First-principles data

CaAl3Si [I4mm] by r²SCAN → mean interband ε2 from 800 to 2500 nm 20
AgNiSe2 [P63/mmc] by r²SCAN → mean interband ε2 from 800 to 2500 nm 15
Sr2Ir2Sn [C2/c] by r²SCAN → mean interband ε2 from 800 to 2500 nm 21
Sc4RhPd3 [P4/mmm] by r²SCAN → mean interband ε2 from 800 to 2500 nm 18
La3Al3Ge2 [Cmcm] by r²SCAN → mean interband ε2 from 800 to 2500 nm 27
BaFeSi3 [I4mm] by r²SCAN → mean interband ε2 from 800 to 2500 nm 35
Hf2Fe3Ru [P63/mmc] by r²SCAN → mean interband ε2 from 800 to 2500 nm 44
Ir2NbGa [P4/mmm] by r²SCAN → mean interband ε2 from 800 to 2500 nm 10
La3Ge4 [Immm] by r²SCAN → mean interband ε2 from 800 to 2500 nm 29
YRu2Ge2 [I4/mmm] by r²SCAN → mean interband ε2 from 800 to 2500 nm 21
TiCrB2 [Amm2] by r²SCAN → mean interband ε2 from 800 to 2500 nm 49
HfRh5Al4 [P4/mmm] by r²SCAN → mean interband ε2 from 800 to 2500 nm 27
Zr10Ir3Pt3 [P-62m] by r²SCAN → mean interband ε2 from 800 to 2500 nm 38
ZrNbAg2Ge4 [P4mm] by r²SCAN → mean interband ε2 from 800 to 2500 nm 35
Y2HfIr4Si3 [P-4m2] by r²SCAN → mean interband ε2 from 800 to 2500 nm 25
Ta2Ru3Rh3 [Pmmm] by r²SCAN → mean interband ε2 from 800 to 2500 nm 41
Ba2RhPd [P21/m] by r²SCAN → mean interband ε2 from 800 to 2500 nm 8.8
Zr2Rh5GaB2 [P4/mbm] by r²SCAN → mean interband ε2 from 800 to 2500 nm 25
CaIrGe2 [Cmcm] by r²SCAN → mean interband ε2 from 800 to 2500 nm 23
EuYbSi4N7 [P63mc] by r²SCAN → mean interband ε2 from 800 to 2500 nm 0.11
Pr2InGe2 [P4/mbm] by r²SCAN → mean interband ε2 from 800 to 2500 nm 25
Y2Ni3PdP4 [P-4m2] by r²SCAN → mean interband ε2 from 800 to 2500 nm 31
Zr6ZnGa [P4/mmm] by r²SCAN → mean interband ε2 from 800 to 2500 nm 51
AuSnGeAs [R3m] by r²SCAN+rVV10 → mean interband ε2 from 800 to 2500 nm 17
Hf2NiAu3Al2 [P3m1] by r²SCAN → mean interband ε2 from 800 to 2500 nm 24
Sc2NS [P63/mmc] by r²SCAN → mean interband ε2 from 800 to 2500 nm 3.0
Sc6RuGa5 [Cmmm] by r²SCAN → mean interband ε2 from 800 to 2500 nm 34
LaY2Pt9 [R-3m] by r²SCAN → mean interband ε2 from 800 to 2500 nm 48
Pd2Ag5 [C2/m] by r²SCAN → mean interband ε2 from 800 to 2500 nm 13
MgPd6Ag5 [Cmmm] by r²SCAN → mean interband ε2 from 800 to 2500 nm 13
WMnPd6 [P4/mmm] by r²SCAN → mean interband ε2 from 800 to 2500 nm 47
HfRuSi [P-62m] by r²SCAN → mean interband ε2 from 800 to 2500 nm 19